Simulation summary

* NbVN₂ (niobium vanadium nitride) in P6̄m2, no. 187: MACE-MPA-0 (machine-learned potential) volume of the unit cell (4 atoms) 39.05 Å³, volume per atom 9.762 Å³
* In₂CrN₃ (indium chromium nitride) in C2/m, no. 12: PBE0 volume of the unit cell (12 atoms) 137.0 Å³